Calculated properties

r2SCAN+U gives CuMn2(PO4)2 [P-1] a vibrational entropy (50 K) of 14 J/(mol K), a vibrational entropy (100 K) of 57 J/(mol K), a vibrational entropy (200 K) of 150 J/(mol K), a vibrational entropy (298 K) of 229 J/(mol K), a vibrational entropy (600 K) of 407 J/(mol K) and a vibrational entropy (1000 K) of 559 J/(mol K). r²SCAN predicts that Cs3AlO3 [P21/c] has a vibrational entropy (50 K) of 51.8 J/(mol K), a vibrational entropy (100 K) of 109.9 J/(mol K), a vibrational entropy (200 K) of 189.0 J/(mol K), a vibrational entropy (298 K) of 245.0 J/(mol K), a vibrational entropy (600 K) of 355.6 J/(mol K) and a vibrational entropy (1000 K) of 441.7 J/(mol K). PBEsol+DMFT predicts that Fe3GaSi2 [P6/mmm] (+1.6% biaxial strain in the (0001) plane) has an electronic heat capacity coefficient γ of 98.28 mJ/(mol K²). r²SCAN predicts that Nb3SiN [Cmcm] has an energy above hull of 29 meV/atom, a cohesive energy of 6.68 eV/atom, a states at Fermi level of 0.36 per eV per atom, an unenhanced Sommerfeld coefficient of 4.25 mJ/(mol K²) and a density of 7.56 g/cm³. r2SCAN+U predicts that Cu3ZnCr4O12 [Im-3] has an energy above hull of 89 meV/atom, a states at Fermi level of 0.50 per eV per atom, an unenhanced Sommerfeld coefficient of 23.6 mJ/(mol K²) and a density of 5.83 g/cm³. r²SCAN predicts that InGeSbO6 [P42nm] has an isochoric heat capacity (50 K) of 17.1 J/(mol K), an isochoric heat capacity (100 K) of 58.5 J/(mol K), an isochoric heat capacity (200 K) of 124.2 J/(mol K), an isochoric heat capacity (298 K) of 162.9 J/(mol K), an isochoric heat capacity (600 K) of 205.2 J/(mol K) and an isochoric heat capacity (1000 K) of 216.9 J/(mol K). r²SCAN gives TiTaMoMn [P4mm] an energy above hull of 76 meV/atom, a cohesive energy of 5.46 eV/atom, a states at Fermi level of 1.02 per eV per atom, an unenhanced Sommerfeld coefficient of 9.60 mJ/(mol K²), a density of 9.96 g/cm³ and a formation energy with spin-orbit coupling of -0.089 eV/atom. r²SCAN gives TaGaAl2 [I4/mmm] an energy above hull of 0.0 meV/atom, a cohesive energy of 4.84 eV/atom, a states at Fermi level of 0.13 per eV per atom, an unenhanced Sommerfeld coefficient of 1.20 mJ/(mol K²), a density of 8.09 g/cm³ and a formation energy with spin-orbit coupling of -0.345 eV/atom.